DFT results

At the r2SCAN + SOC level, electron carriers in ordered inverse spinel SnMg2O4 in No. 91 shows a Seebeck coefficient at 900 K and a carrier concentration of 1e+18 cm⁻³ of -502 μV/K, a Seebeck coefficient at 900 K and a carrier concentration of 1e+19 cm⁻³ of -306 μV/K and a Seebeck coefficient at 900 K and a carrier concentration of 1e+20 cm⁻³ of -132 μV/K. According to r2SCAN + SOC, holes in Al2TeS2 in I41md has a Seebeck coefficient at 900 K and a carrier concentration of 1e+18 cm⁻³ of 800 μV/K, a Seebeck coefficient at 900 K and a carrier concentration of 1e+19 cm⁻³ of 602 μV/K, a Seebeck coefficient at 900 K and a carrier concentration of 1e+20 cm⁻³ of 403 μV/K and a Seebeck coefficient at 900 K and a carrier concentration of 1e+21 cm⁻³ of 206 μV/K. According to r2SCAN + SOC, electrons in BaSi7P10 in P1 (remark: The undoped crystal's own electrons and holes change the coefficient by 10 μV/K or more up to 10¹⁸ per cm³ at 900 K, and the second set's often at heavier doping and lower temperature too. Those values hang on the gap, and on giving electrons and holes the same relaxation time. r2SCAN usually makes a gap too narrow. HSE06 gives these bands a gap of 1.38 eV) has a Seebeck coefficient at 900 K and a carrier concentration of 1e+18 cm⁻³ of -597 μV/K, a Seebeck coefficient at 900 K and a carrier concentration of 1e+19 cm⁻³ of -440 μV/K, a Seebeck coefficient at 900 K and a carrier concentration of 1e+20 cm⁻³ of -254 μV/K and a Seebeck coefficient at 900 K and a carrier concentration of 1e+21 cm⁻³ of -102 μV/K. According to HSE, electron carriers in HoO3H3 in No. 176 has a Seebeck coefficient at 900 K and a carrier concentration of 1e+18 cm⁻³ of -564 μV/K, a Seebeck coefficient at 900 K and a carrier concentration of 1e+19 cm⁻³ of -366 μV/K and a Seebeck coefficient at 900 K and a carrier concentration of 1e+20 cm⁻³ of -181 μV/K. At the HSE06 + SOC level, hole transport in In2BaF8 in No. 12 (remark: The holes are so heavy that they may hop rather than move in bands, which the calculation assumes) shows a Seebeck coefficient at 900 K and a carrier concentration of 1e+18 cm⁻³ of 819 μV/K, a Seebeck coefficient at 900 K and a carrier concentration of 1e+19 cm⁻³ of 621 μV/K, a Seebeck coefficient at 900 K and a carrier concentration of 1e+20 cm⁻³ of 423 μV/K and a Seebeck coefficient at 900 K and a carrier concentration of 1e+21 cm⁻³ of 222 μV/K. At the r2SCAN + SOC level, electron carriers in WMg3O6 in No. 148 (remark: The electrons are so heavy that they may hop rather than move in bands, which the calculation assumes) shows a Seebeck coefficient at 900 K and a carrier concentration of 1e+18 cm⁻³ of -846 μV/K, a Seebeck coefficient at 900 K and a carrier concentration of 1e+19 cm⁻³ of -648 μV/K, a Seebeck coefficient at 900 K and a carrier concentration of 1e+20 cm⁻³ of -449 μV/K and a Seebeck coefficient at 900 K and a carrier concentration of 1e+21 cm⁻³ of -250 μV/K. According to HSE06 + SOC, electron carriers in ordered Hg0.2Cd0.8S in No. 160 has a Seebeck coefficient at 900 K and a carrier concentration of 1e+18 cm⁻³ of -400 μV/K, a Seebeck coefficient at 900 K and a carrier concentration of 1e+19 cm⁻³ of -211 μV/K and a Seebeck coefficient at 900 K and a carrier concentration of 1e+20 cm⁻³ of -69 μV/K. According to HSE06 + SOC, electron carriers in CdAg2GeTeSe3 in No. 8 has a Seebeck coefficient at 900 K and a carrier concentration of 1e+18 cm⁻³ of -321 μV/K, a Seebeck coefficient at 900 K and a carrier concentration of 1e+19 cm⁻³ of -181 μV/K and a Seebeck coefficient at 900 K and a carrier concentration of 1e+20 cm⁻³ of -87 μV/K. According to r2SCAN + SOC, hole transport in CuBaSeF in No. 129 has a Seebeck coefficient at 900 K and a carrier concentration of 1e+18 cm⁻³ of 719 μV/K, a Seebeck coefficient at 900 K and a carrier concentration of 1e+19 cm⁻³ of 521 μV/K, a Seebeck coefficient at 900 K and a carrier concentration of 1e+20 cm⁻³ of 324 μV/K and a Seebeck coefficient at 900 K and a carrier concentration of 1e+21 cm⁻³ of 136 μV/K. At the HSE06 + SOC level, electrons in Sr2Pd3O8 in R-3m shows a Seebeck coefficient at 900 K and a carrier concentration of 1e+18 cm⁻³ of -790 μV/K, a Seebeck coefficient at 900 K and a carrier concentration of 1e+19 cm⁻³ of -592 μV/K, a Seebeck coefficient at 900 K and a carrier concentration of 1e+20 cm⁻³ of -393 μV/K and a Seebeck coefficient at 900 K and a carrier concentration of 1e+21 cm⁻³ of -193 μV/K. At the r2SCAN + SOC level, holes in Ce(SO4)2·4H2O in Fddd (remark: The undoped crystal's own electrons and holes change the coefficient by 10 μV/K or more up to 10¹⁸ per cm³ at 900 K, and the second set's often at heavier doping and lower temperature too. Those values hang on the gap, and on giving electrons and holes the same relaxation time. r2SCAN usually makes a gap too narrow. HSE06 gives these bands a gap of 2.56 eV; The holes are so heavy that they may hop rather than move in bands, which the calculation assumes) shows a Seebeck coefficient at 900 K and a carrier concentration of 1e+18 cm⁻³ of 768 μV/K, a Seebeck coefficient at 900 K and a carrier concentration of 1e+19 cm⁻³ of 665 μV/K, a Seebeck coefficient at 900 K and a carrier concentration of 1e+20 cm⁻³ of 470 μV/K and a Seebeck coefficient at 900 K and a carrier concentration of 1e+21 cm⁻³ of 273 μV/K. According to HSE06 + SOC, electron carriers in SiP2O7 in No. 176 has a Seebeck coefficient at 900 K and a carrier concentration of 1e+18 cm⁻³ of -553 μV/K, a Seebeck coefficient at 900 K and a carrier concentration of 1e+19 cm⁻³ of -356 μV/K and a Seebeck coefficient at 900 K and a carrier concentration of 1e+20 cm⁻³ of -172 μV/K. At the HSE06 + SOC level, hole transport in AsS2 in No. 2 shows a Seebeck coefficient at 900 K and a carrier concentration of 1e+18 cm⁻³ of 752 μV/K, a Seebeck coefficient at 900 K and a carrier concentration of 1e+19 cm⁻³ of 553 μV/K, a Seebeck coefficient at 900 K and a carrier concentration of 1e+20 cm⁻³ of 356 μV/K and a Seebeck coefficient at 900 K and a carrier concentration of 1e+21 cm⁻³ of 165 μV/K. At the r2SCAN + SOC level, holes in CaO2 in Immm shows a Seebeck coefficient at 900 K and a carrier concentration of 1e+18 cm⁻³ of 774 μV/K, a Seebeck coefficient at 900 K and a carrier concentration of 1e+19 cm⁻³ of 576 μV/K, a Seebeck coefficient at 900 K and a carrier concentration of 1e+20 cm⁻³ of 380 μV/K and a Seebeck coefficient at 900 K and a carrier concentration of 1e+21 cm⁻³ of 199 μV/K. At the HSE06 + SOC level, electrons in AlRhO3 in P63/mmc shows a Seebeck coefficient at 900 K and a carrier concentration of 1e+18 cm⁻³ of -811 μV/K, a Seebeck coefficient at 900 K and a carrier concentration of 1e+19 cm⁻³ of -613 μV/K, a Seebeck coefficient at 900 K and a carrier concentration of 1e+20 cm⁻³ of -415 μV/K and a Seebeck coefficient at 900 K and a carrier concentration of 1e+21 cm⁻³ of -222 μV/K. According to r2SCAN + SOC, electron carriers in SnCaTeO6 in No. 149 has a Seebeck coefficient at 900 K and a carrier concentration of 1e+18 cm⁻³ of -532 μV/K, a Seebeck coefficient at 900 K and a carrier concentration of 1e+19 cm⁻³ of -336 μV/K and a Seebeck coefficient at 900 K and a carrier concentration of 1e+20 cm⁻³ of -155 μV/K.